First-principles data

## Cu2ZnGeTe3S in Cm, copper monovacancy (VCu)
r2SCAN+rVV10 with HSE06 band edges results
(-1/0) thermodynamic transition level above the valence band edge: 0.05 eV
(-1/0) thermodynamic transition level below the conduction band edge: 0.44 eV

## Sr6CaHf(BO3)6 in R-3, boron monovacancy (VB)
r2SCAN with HSE06 band edges results
remark: further charges may be stable
(+1/+2) thermodynamic transition level above the valence band edge: 0.70 eV
(+1/+2) thermodynamic transition level below the conduction band edge: 5.77 eV
(0/+1) thermodynamic transition level above the valence band edge: 1.71 eV
(0/+1) thermodynamic transition level below the conduction band edge: 4.75 eV
(-1/0) thermodynamic transition level above the valence band edge: 2.40 eV
(-1/0) thermodynamic transition level below the conduction band edge: 4.07 eV

## baddeleyite (ZrO2), zirconium monovacancy (VZr)
hybrid DFT (HSE06) results
remark: the host may rearrange around v_Zr(0); the host may rearrange around v_Zr(-1); v_Zr can rearrange into a lower defect
(-1/0) thermodynamic transition level above the valence band edge: 1.96 eV
(-1/0) thermodynamic transition level below the conduction band edge: 3.24 eV

## Ag2ScInO4 in P-3m1, hydrogen interstitial (H_i)
r2SCAN with HSE06 band edges results
(0/+1) thermodynamic transition level above the valence band edge: 2.13 eV
(0/+1) thermodynamic transition level below the conduction band edge: 0.05 eV

## monoclinic HfO2 in P21/c, interstitial Al
hybrid DFT (HSE06) results
(+1/+3) thermodynamic transition level above the valence band edge: 4.38 eV
(+1/+3) thermodynamic transition level below the conduction band edge: 1.34 eV

## YZnPO in R-3m, antisite yttrium on the zinc sublattice (YZn)
r2SCAN with HSE06 band edges results
(-2/-1) thermodynamic transition level above the valence band edge: 2.01 eV
(-2/-1) thermodynamic transition level below the conduction band edge: 0.04 eV

## γ-Y2Si2O7 in P21/c, arsenic at the silicon position (AsSi)
r2SCAN with HSE06 band edges results
(-1/+1) thermodynamic transition level above the valence band edge: 3.79 eV
(-1/+1) thermodynamic transition level below the conduction band edge: 2.94 eV
(-3/-1) thermodynamic transition level above the valence band edge: 5.78 eV
(-3/-1) thermodynamic transition level below the conduction band edge: 0.95 eV

## BaAl(BO3)F2 in P-62c, boron monovacancy (VB)
r2SCAN with HSE06 band edges results
(-3/-2) thermodynamic transition level above the valence band edge: 4.45 eV
(-3/-2) thermodynamic transition level below the conduction band edge: 3.85 eV

## monoclinic Ga2O3, defect pair of fluorine at the oxygen position and titanium at the gallium position (FO–TiGa)
PBE0 results
(+1/+2) thermodynamic transition level above the valence band edge: 3.25 eV

## bixbyite In2O3, defect pair of gallium at the indium position and gallium at the indium position (GaIn–GaIn)
DFT (r2SCAN) results
(0/+1) thermodynamic transition level above the valence band edge: -0.06 eV

## NaCa2IO6 in P21/c, interstitial H
r2SCAN with HSE06 band edges results
remark: further charges may be stable
(-1/+1) thermodynamic transition level above the valence band edge: 3.42 eV
(-1/+1) thermodynamic transition level below the conduction band edge: 1.47 eV

## argyrodite-type Ag7TaS6 in Pc, silver monovacancy (VAg), Wyckoff position 2a (0.62, 0.21, 0.8)
r2SCAN with HSE06 band edges results
(-1/0) thermodynamic transition level above the valence band edge: 0.07 eV
(-1/0) thermodynamic transition level below the conduction band edge: 1.62 eV

## La3CuO2S3 in Pnma, hydrogen interstitial (H_i)
r2SCAN with HSE06 band edges results
(-1/+1) thermodynamic transition level above the valence band edge: 1.18 eV
(-1/+1) thermodynamic transition level below the conduction band edge: 0.65 eV

## 3C-SiC in F-43m, vacancy of Si next to interstitial H
DFT (r2SCAN) results
remark: v_Si–H_i can rearrange into a lower defect
(-1/0) thermodynamic transition level above the valence band edge: 1.12 eV

## Bi6TeO12 in R-3, iron at the tellurium position (FeTe)
r2SCAN+rVV10 with HSE06 band edges results
remark: further charges may be stable
(-3/-2) thermodynamic transition level above the valence band edge: 1.51 eV
(-3/-2) thermodynamic transition level below the conduction band edge: 2.01 eV
(-5/-3) thermodynamic transition level above the valence band edge: 2.76 eV